Mn2O3 (Ia-3) was studied in PBEsol+SOC, where its total magnetic moment per formula unit equals 8.00 μB. ZrNS (P-3m1) was studied in r2SCAN+rVV10, where its total magnetic moment per formula unit equals 0.00 μB. Ni<sub>2</sub>AsO<sub>4</sub>F (Pnnm) was studied in r2SCAN+U, where its total magnetic moment per formula unit equals 0.00 μB. Within r2SCAN+rVV10, TaV3Te8 (P-6m2) is found to have a total magnetic moment per formula unit of 1.79 μB. Within r2SCAN, RuAgO<sub>4</sub> (I-4) is found to have a total magnetic moment per formula unit of 0.99 μB. Within r2SCAN, Al<sub>2</sub>PtGd (Cmcm) (remark: the magnetic order is undecided) is found to have a total magnetic moment per formula unit of 0.00 μB. Within r2SCAN+rVV10, AsF<sub>3</sub> (Ama2) is found to have a total magnetic moment per formula unit of 0.00 μB. Within PBEsol, Lu<sub>2</sub>BC<sub>2</sub> (I4/mmm) is found to have a total magnetic moment per formula unit of 0.00 μB. Within LAK, IrTl2SbO8 (Cmmm) (remark: another spin order may be lower) is found to have a total magnetic moment per formula unit of 2.01 μB. Within r2SCAN, Gd<sub>3</sub>ONSe<sub>2</sub> (C2/m) is found to have a total magnetic moment per formula unit of 0.00 μB. BaPoO<sub>3</sub> (R-3c) was studied in r2SCAN+rVV10, where its total magnetic moment per formula unit equals 0.00 μB. Within r2SCAN+rVV10, Ga<sub>2</sub>SiTe (P-4m2) is found to have a total magnetic moment per formula unit of 0.00 μB. Au<sub>2</sub>FeMn (Pmmm) was studied in PBEsol, where its total magnetic moment per formula unit equals 0.00 μB. Within r2SCAN, Rh<sub>2</sub>MnSc (Fm-3m) is found to have a total magnetic moment per formula unit of 4.43 μB. VZr<sub>11</sub>O<sub>24</sub> (P1) was studied in r2SCAN+U, where its total magnetic moment per formula unit equals 1.00 μB. Ti2NbAl (Fm-3m) was studied in PBE, where its total magnetic moment per formula unit equals 0.00 μB. Within HSE06, CoAg (R-3m) (remark: doubtful: the run may have ended in a false, metastable or unconverged electronic or spin state; another spin order may be lower) is found to have a total magnetic moment per formula unit of 2.04 μB. CuKRb<sub>2</sub>Cl<sub>6</sub> (P2<sub>1</sub>/c) was studied in r2SCAN+rVV10, where its total magnetic moment per formula unit equals 0.00 μB. Within r2SCAN, Zr<sub>7</sub>CoO<sub>16</sub> (P1) is found to have a total magnetic moment per formula unit of 1.00 μB. Within r2SCAN, ZnFe2TcO6 (R3) is found to have a total magnetic moment per formula unit of 3.0 μB. Within r2SCAN0, Y<sub>2</sub>NF<sub>3</sub> (I-42d) is found to have a total magnetic moment per formula unit of 0.00 μB. Within r2SCAN+D4, (NO2)NO2Cl2F4 (Pm) is found to have a total magnetic moment per formula unit of 0.00 μB. Within r2SCAN+rVV10, ZrBaTeO<sub>6</sub> (P312) is found to have a total magnetic moment per formula unit of 0.00 μB. Na2MnGe2Se6 (I4/mcm) was studied in rev-vdW-DF2 (remark: in its own antiferromagnetic order), where its total magnetic moment per formula unit equals 0.00 μB.